DFT results

When Ba₅Ga₂Sn in I4/mcm is calculated with DFT (r2SCAN), the net spin moment (with spin-orbit coupling) is 1.52 μB per formula unit.

When Ge₂Te₃ in R-3m is calculated with r²SCAN+rVV10, the elastic constant (C11) is 72.9 GPa, the elastic constant (C12) is 40.6 GPa, the elastic constant (C13) is 21.0 GPa, the elastic constant (C33) is 33.2 GPa, the elastic constant (C44) is 3.7 GPa and the elastic constant (C14) is -5.1 GPa.

When Ca5MgTe6 in C2/m is calculated with r²SCAN+rVV10 (remark: without LO-TO splitting), the highest zone-center phonon is 234 cm-1.

When Ti₃TaNb₂W₃Al₃ in Imm2 (+2% (001) biaxial strain) is calculated with DFT-PBEsol (remark: without LO-TO splitting), the highest zone-center phonon is 335 cm-1.

When Cd₂Hg₂SiGeSe₈ in C2 is calculated with WC, the electron effective mass is 0.08 m_e.

When Y₃Au₃Al₈ in C2/m is calculated with DFT (r2SCAN), the elastic constant (C46) is -1.9 GPa.

We ran DFT (r2SCAN) on Cr₃RhIr₄ in I4/mmm and found that its states at Fermi level with spin-orbit coupling is 0.73 per eV per atom and its cohesive energy with spin-orbit coupling is 5.40 eV/atom.

When NaGe₂N₃ in Cmc2₁ is calculated with DFT (r2SCAN) (remark: without LO-TO splitting), the highest zone-center phonon is 923 cm-1.